- MnFe$_6$Ge$_6$ [No. 191]: N12 density of states within about 0.4 eV of the Fermi level 0.895 states/eV per atom, spin polarisation near the Fermi level -44.19 %, largest spin moment on one atom 3.525 μB
- sinoite (Si$_2$ON$_2$), at 300 K: DFT (r2SCAN) lattice thermal conductivity 91 W/(m K), isotopically pure lattice thermal conductivity 93 W/(m K), lattice thermal conductivity in 100 nm grains 34 W/(m K), lattice thermal diffusivity 48 mm²/s, isochoric heat capacity 1.90 MJ/(m³ K), heat capacity weighted anharmonic linewidth percent of frequency 0.35
- double perovskite Sr$_2$CoNbO$_6$ [No. 225]: r2SCAN+U (remark: without LO-TO splitting) highest zone-center phonon 845 cm-1
- wurtzite-stannite Cu2ZnGeS4 [Pmn21], (010) surface, ending in Cu2S2 over ZnGeS2: DFT (r2SCAN) tensile surface stress averaged over directions -0.1 N/m